DFT results

Formula, Theory, Remark, W_sep [J m⁻²]
Zr₂InN(0001) grown on CaO₂H₂(0001), r2SCAN+rVV10, this method failed a lab check: work of separation, 0.656